Calculated properties

We ran r2SCAN+rVV10 on Co$_2$PtTe$_6$ (P$\bar{3}$1m, No. 162) and found that its energy above hull (E$_{hull}$) is 11 meV per atom, its cohesive energy per atom is 3.72 eV atom⁻¹, its density of states at the Fermi energy is 0.41 per eV per atom, its γ$_{band}$ is 8.73 mJ/(mol K²), its mass density is 8.53 g/cm^3 and its ΔH$_f$ (incl. SOC) is -0.258 eV atom⁻¹.
We ran DFT-r2SCAN on C15 CaPd2 (Fd-3m) and found that its constant-volume heat capacity at 50 K is 27.6 J/(mol K), its constant-volume heat capacity at 100 K is 53.7 J/(mol K), its constant-volume heat capacity at 200 K is 68.4 J/(mol K), its constant-volume heat capacity at 298 K is 71.7 J/(mol K), its constant-volume heat capacity at 600 K is 74.1 J/(mol K) and its constant-volume heat capacity at 1000 K is 74.4 J/(mol K).
We ran r2SCAN+rVV10 on V$_3$WSe$_8$ (Cm, No. 8) and found that its phonon entropy S$_{ph}$(50 K) is 32 J/(mol K), its phonon entropy S$_{ph}$(100 K) is 113 J/(mol K), its phonon entropy S$_{ph}$(200 K) is 262 J/(mol K), its phonon entropy S$_{ph}$(298 K) is 367 J/(mol K), its phonon entropy S$_{ph}$(600 K) is 568 J/(mol K) and its phonon entropy S$_{ph}$(1000 K) is 719 J/(mol K).
When Gd$_2$YTe$_4$ (P2/m, No. 10) is calculated with r2SCAN+rVV10, the energy above hull (E$_{hull}$) is 0.0 meV per atom, the cohesive energy per atom is 4.94 eV atom⁻¹, the density of states at the Fermi energy is 0.26 per eV per atom, the γ$_{band}$ is 4.34 mJ/(mol K²), the mass density is 6.57 g/cm^3 and the ΔH$_f$ (incl. SOC) is -1.652 eV atom⁻¹.
We ran DFT-r2SCAN on MgAgZn$_4$ (F$\bar{4}$3m, No. 216) and found that its energy above hull (E$_{hull}$) is 0.0 meV per atom, its cohesive energy per atom is 1.85 eV atom⁻¹, its density of states at the Fermi energy is 0.24 per eV per atom, its γ$_{band}$ is 3.42 mJ/(mol K²) and its mass density is 7.08 g/cm^3.
When Mg$_5$In$_4$Sn (P4/mmm, No. 123) is calculated with DFT-r2SCAN, the energy above hull (E$_{hull}$) is 38 meV per atom, the cohesive energy per atom is 2.27 eV atom⁻¹, the density of states at the Fermi energy is 0.35 per eV per atom, the γ$_{band}$ is 8.1 mJ/(mol K²), the mass density is 5.09 g/cm^3 and the ΔH$_f$ (incl. SOC) is -0.127 eV atom⁻¹.
When Na$_3$CeRh$_2$Se$_6$ (C2/m, No. 12) is calculated with DFT-r2SCAN, the energy above hull (E$_{hull}$) is 78 meV per atom, the cohesive energy per atom is 3.92 eV atom⁻¹, the density of states at the Fermi energy is 0.31 per eV per atom, the γ$_{band}$ is 8.6 mJ/(mol K²) and the mass density is 5.48 g/cm^3.
When Cd(H$_2$PO$_4$)$_2$·2H$_2$O (P2$_1$/c, No. 14) is calculated with r2SCAN+rVV10, the phonon entropy S$_{ph}$(50 K) is 29 J/(mol K), the phonon entropy S$_{ph}$(100 K) is 86 J/(mol K), the phonon entropy S$_{ph}$(200 K) is 191 J/(mol K), the phonon entropy S$_{ph}$(298 K) is 281 J/(mol K), the phonon entropy S$_{ph}$(600 K) is 502 J/(mol K) and the phonon entropy S$_{ph}$(1000 K) is 708 J/(mol K).
When BaGaAlSe$_4$ (P4/nbm, No. 125) is calculated with r2SCAN+rVV10, the phonon entropy S$_{ph}$(50 K) is 39.2 J/(mol K), the phonon entropy S$_{ph}$(100 K) is 101.5 J/(mol K), the phonon entropy S$_{ph}$(200 K) is 195.3 J/(mol K), the phonon entropy S$_{ph}$(298 K) is 258.3 J/(mol K), the phonon entropy S$_{ph}$(600 K) is 375.9 J/(mol K) and the phonon entropy S$_{ph}$(1000 K) is 464.1 J/(mol K).
We ran DFT-r2SCAN on CsCr$_5$Se$_8$ (C2/m, No. 12) and found that its phonon entropy S$_{ph}$(50 K) is 50 J/(mol K), its phonon entropy S$_{ph}$(100 K) is 161 J/(mol K), its phonon entropy S$_{ph}$(200 K) is 347 J/(mol K), its phonon entropy S$_{ph}$(298 K) is 473 J/(mol K), its phonon entropy S$_{ph}$(600 K) is 710 J/(mol K) and its phonon entropy S$_{ph}$(1000 K) is 886 J/(mol K).
We ran DFT-r2SCAN on CaNbRu (P4/nmm) and found that its energy above hull (E$_{hull}$) is 104 meV per atom, its cohesive energy per atom is 5.04 eV atom⁻¹, its density of states at the Fermi energy is 0.80 per eV per atom, its γ$_{band}$ is 5.67 mJ/(mol K²) and its mass density is 5.60 g/cm^3.
When KCrP$_2$S$_7$ (C2, No. 5) is calculated with DFT-r2SCAN, the constant-volume heat capacity at 50 K is 66 J/(mol K), the constant-volume heat capacity at 100 K is 131 J/(mol K), the constant-volume heat capacity at 200 K is 202 J/(mol K), the constant-volume heat capacity at 298 K is 234 J/(mol K), the constant-volume heat capacity at 600 K is 263 J/(mol K) and the constant-volume heat capacity at 1000 K is 270 J/(mol K).